First-principles data

Compound, Space group, Method, Unit cell volume (40 atoms) [Å³]
CdCo3V4O12, "Im-3, cubic", PET-OMat-S (machine-learned potential), 410.7